Computed values

trigonal USc$_2$Ra$_3$O$_9$ (P-3m1, #164) / r²SCAN shifted to the HSE06 gap / optical absorption edge at 1 μm⁻¹ (direct transitions only) 4.36 eV / theoretical absorption edge offset above E$_g$ 0.90 eV / optical absorption edge at 10 μm⁻¹ (direct transitions only) 4.60 eV / direct optical absorption coefficient α at λ = 589 nm 0.00 per μm / ideal solar cell efficiency η (thickness L = 0.5 μm, direct absorption) 0.5 %
cubic Pt$_4$CuSe$_8$ (F-43m, #216) / r2SCAN / V/N 22.0 Å3/atom